DFT results

CaSb2F12 [#2], n-type carriers
functional: HSE06 + spin-orbit coupling
peak thermoelectric power factor per relaxation time at 300 K: 3.7 ×10¹⁰ W/(m K² s)
peak thermoelectric power factor per relaxation time at 600 K: 10 ×10¹⁰ W/(m K² s)
peak thermoelectric power factor per relaxation time at 900 K: 16 ×10¹⁰ W/(m K² s)

CaIn2F8 [C2/m]
functional: DFT-r2SCAN
ω_max: 627 cm^-1
maximum ω_LO(Γ): 627 cm^-1
average phonon frequency: 261 cm^-1
Θ_D from the first moment of the phonon DOS: 500 K
largest phonon band gap: 57 cm^-1
ZPE: 48.5 meV atom⁻¹

Sn3Ti2O10 [#35], 600 K
functional: DFT-r2SCAN
phononic part of the thermal conductivity: 3.2 W/m-K
κ_L (isotopically pure): 3.2 W/m-K
lattice thermal conductivity κ_L for 100 nm grains: 2.9 W/m-K
phonon thermal diffusivity D_ph: 0.95 mm²/s
C_V: 3.33 MJ/(m³ K)
heat-capacity-weighted anharmonic linewidth-to-frequency ratio in percent: 7.3

Bi2AlLiRb2 [#72]
functional: r2SCAN+rVV10
electron effective mass for density of states calculations: 0.11 m₀
effective conduction band density of states (300 K): 9.8e+17 cm⁻³
energy separation between the two lowest conduction bands: 0.23 eV
hole effective mass m_h*: 0.78 m₀
valence band DOS mass: 1.7 m₀
effective density of states in the valence band at 300 K: 5.3e+19 cm⁻³

Ni3Sn4 [C2/m]
functional: isotropic Eliashberg theory in r2SCAN
r2SCAN-based critical temperature within the isotropic Migdal–Eliashberg formalism: 0.0 K

PdNi3La2As4 [#115]
functional: DFT-r2SCAN
remark: metallic, and in good metals electrons carry most of the heat
bulk modulus divided by modulus of rigidity: 2.30
longitudinal wave speed c_L: 4.89 km/s
S-wave velocity V_S: 2.57 km/s
mean sound speed: 2.87 km/s
Debye temp.: 328 K
glass limit of κ_lat: 0.82 W/m-K

CuCaTeF [#129], (001) biaxial strain, ε = -0.75%
functional: LAK
cell volume per atom: 19.4 A^3/atom

AgCuMgSc [#216]
functional: DFT-r2SCAN
N(E_F): 0.59 per eV per atom